## FePt2 [P-62m]
DFT-r2SCAN results
plasma energy ħω_p: 5.52 eV
v$_F$,rms: 5.53 ×10⁵ m/s
product of resistivity and mean free path: 10.2 ×10⁻¹⁶ Ω m²
minimum plasma frequency: 4.18 eV
ω$_p$,max: 7.50 eV
resistivity scaling figure of merit ρλ for the best axis: 5.14 ×10⁻¹⁶ Ω m²

## monoclinic VNiTe$_4$ [C2/m]
r²SCAN+rVV10 results
plasma energy ħω_p: 2.67 eV
v$_F$,rms: 4.26 ×10⁵ m/s
product of resistivity and mean free path: 31.5 ×10⁻¹⁶ Ω m²
minimum plasma frequency: 1.90 eV
ω$_p$,max: 3.29 eV
resistivity scaling figure of merit ρλ for the best axis: 20.7 ×10⁻¹⁶ Ω m²

## tetragonal Ga$_2$Rh$_3$Co [P4/mmm]
DFT-r2SCAN results
plasma energy ħω_p: 4.41 eV
v$_F$,rms: 4.35 ×10⁵ m/s
minimum plasma frequency: 3.91 eV
ω$_p$,max: 4.64 eV

## hexagonal In$_3$Pt$_2$Ti$_3$ [P$\bar{6}$2m]
DFT-r2SCAN results
plasma energy ħω_p: 2.95 eV
v$_F$,rms: 4.32 ×10⁵ m/s
product of resistivity and mean free path: 27.0 ×10⁻¹⁶ Ω m²
minimum plasma frequency: 1.85 eV
ω$_p$,max: 4.39 eV
resistivity scaling figure of merit ρλ for the best axis: 13.0 ×10⁻¹⁶ Ω m²

## Sr(BF4)3 [P63/m]
DFT-r2SCAN results
plasma energy ħω_p: 0.13 eV
v$_F$,rms: 0.09 ×10⁵ m/s
product of resistivity and mean free path: 291 ×10⁻¹⁶ Ω m²
minimum plasma frequency: 0.10 eV
ω$_p$,max: 0.15 eV
resistivity scaling figure of merit ρλ for the best axis: 246 ×10⁻¹⁶ Ω m²

## tetragonal Sc$_2$Y$_2$Ge$_2$C [I4/mmm]
DFT-r2SCAN results
plasma energy ħω_p: 1.13 eV
v$_F$,rms: 4.54 ×10⁵ m/s
product of resistivity and mean free path: 190 ×10⁻¹⁶ Ω m²
minimum plasma frequency: 0.90 eV
ω$_p$,max: 1.50 eV
resistivity scaling figure of merit ρλ for the best axis: 122 ×10⁻¹⁶ Ω m²

## tetragonal Tc$_5$Si$_3$ [I4/mcm]
DFT-r2SCAN results
plasma energy ħω_p: 2.92 eV
v$_F$,rms: 2.32 ×10⁵ m/s
product of resistivity and mean free path: 14.5 ×10⁻¹⁶ Ω m²
minimum plasma frequency: 2.47 eV
ω$_p$,max: 3.67 eV
resistivity scaling figure of merit ρλ for the best axis: 10.3 ×10⁻¹⁶ Ω m²

## tetragonal PdCoSc$_2$C [P4/mmm]
DFT-r2SCAN results
plasma energy ħω_p: 3.68 eV
v$_F$,rms: 3.82 ×10⁵ m/s
product of resistivity and mean free path: 15.6 ×10⁻¹⁶ Ω m²
minimum plasma frequency: 3.39 eV
ω$_p$,max: 4.19 eV
resistivity scaling figure of merit ρλ for the best axis: 13.8 ×10⁻¹⁶ Ω m²

## tetragonal Ni$_2$TcU [P4/mmm]
DFT-r2SCAN results
plasma energy ħω_p: 4.47 eV
v$_F$,rms: 3.56 ×10⁵ m/s
product of resistivity and mean free path: 10.3 ×10⁻¹⁶ Ω m²
minimum plasma frequency: 4.38 eV
ω$_p$,max: 4.63 eV
resistivity scaling figure of merit ρλ for the best axis: 9.06 ×10⁻¹⁶ Ω m²

## trigonal Zr$_8$C$_3$Sb$_2$N$_3$ [P$\bar{3}$m1]
DFT-r2SCAN results
plasma energy ħω_p: 3.78 eV
v$_F$,rms: 4.42 ×10⁵ m/s
product of resistivity and mean free path: 16.9 ×10⁻¹⁶ Ω m²
minimum plasma frequency: 2.44 eV
ω$_p$,max: 4.30 eV
resistivity scaling figure of merit ρλ for the best axis: 13.2 ×10⁻¹⁶ Ω m²

## Au5Al2Bi [Immm, no. 71]
DFT-r2SCAN results
plasma energy ħω_p: 6.23 eV
v$_F$,rms: 9.56 ×10⁵ m/s
product of resistivity and mean free path: 12.8 ×10⁻¹⁶ Ω m²
minimum plasma frequency: 4.56 eV
ω$_p$,max: 7.14 eV
resistivity scaling figure of merit ρλ for the best axis: 9.73 ×10⁻¹⁶ Ω m²

## monoclinic Zn$_3$AuNi [P2$_1$/m]
DFT-r2SCAN results
plasma energy ħω_p: 6.04 eV
v$_F$,rms: 8.32 ×10⁵ m/s
product of resistivity and mean free path: 11.7 ×10⁻¹⁶ Ω m²
minimum plasma frequency: 5.00 eV
ω$_p$,max: 6.79 eV
resistivity scaling figure of merit ρλ for the best axis: 9.76 ×10⁻¹⁶ Ω m²